DFT results

[r2SCAN+rVV10] CdInAsS (space group R3m): C_v(50 K) = 36.4 J/(mol K), C_v(100 K) = 64.4 J/(mol K), C_v(200 K) = 87.6 J/(mol K), C_v(298 K) = 94.0 J/(mol K), C_v(600 K) = 98.4 J/(mol K), C_v(1000 K) = 99.2 J/(mol K)
[r2SCAN+U+rVV10] KMoBr6 (space group C2/c): energy above the convex hull = 106 meV/atom, total DOS at the Fermi energy = 0.09 per eV per atom, unrenormalized Sommerfeld coefficient γ_0 = 1.68 mJ/(mol K²), volumetric mass density = 4.15 g/cm^3
[DFT (PBEsol)] hcp lead (Pb): S at 298.15 K = 63.11 J/(mol K); vs expt.: Pb (fcc, Fm-3m): standard entropy = 15.51 cal/(mol K) (298 K)
[r2SCAN meta-GGA] TaMoRh6 (space group P-6m2): energy above the convex hull = 7 meV/atom, atomisation energy per atom = 6.23 eV per atom, total DOS at the Fermi energy = 0.60 per eV per atom, unrenormalized Sommerfeld coefficient γ_0 = 11.36 mJ/(mol K²), volumetric mass density = 13.06 g/cm^3, E_form (SOC) = -0.448 eV per atom
[r2SCAN meta-GGA] Ta₄Nb₂Zn₃C₃ (space group C2/c, No. 15): energy above the convex hull = 90 meV/atom, atomisation energy per atom = 6.44 eV per atom, total DOS at the Fermi energy = 0.25 per eV per atom, unrenormalized Sommerfeld coefficient γ_0 = 7.0 mJ/(mol K²), volumetric mass density = 11.02 g/cm^3, E_form (SOC) = -0.451 eV per atom
[r2SCAN meta-GGA] Hf₅VRh₄ (space group P4/mmm, No. 123): energy above the convex hull = 34 meV/atom, atomisation energy per atom = 6.56 eV per atom, total DOS at the Fermi energy = 0.71 per eV per atom, unrenormalized Sommerfeld coefficient γ_0 = 16.7 mJ/(mol K²), volumetric mass density = 12.95 g/cm^3, E_form (SOC) = -0.744 eV per atom
[r2SCAN+rVV10] amorphous Si67Al33 oxynitride with 37% N (remark: a learned potential made the glass): phonon contribution to the entropy at 300 K = 1.46 k_B per atom, zero-point energy = 103 meV/atom
[r2SCAN meta-GGA] Pd2Ag5Au4 (space group P2/m): energy above the convex hull = 61 meV/atom, atomisation energy per atom = 3.34 eV per atom, total DOS at the Fermi energy = 0.29 per eV per atom, unrenormalized Sommerfeld coefficient γ_0 = 7.6 mJ/(mol K²), volumetric mass density = 13.42 g/cm^3, E_form (SOC) = -0.049 eV per atom